| compound | symmetry | method | result |
|---|---|---|---|
| C4H6CdClN2O4P | P-1 | r2SCAN+rVV10 | 4d orbital population per Cd atom (occupied states) 10; cadmium 4d band centre (filled states only, valence band top at zero) -6.15 eV; 2p orbital population per C atom (occupied states) 2.8; carbon 2p band centre (filled states only, valence band top at zero) -5.19 eV; 3p orbital population per P atom (occupied states) 1.3; phosphorus 3p band centre (filled states only, valence band top at zero) -5.46 eV |
| LaMgPt2Al | I-4m2 | r2SCAN meta-GGA | 3p orbital population per Al atom (occupied states) 2.4; occupied Al 3p band center relative to the Fermi level -3.43 eV |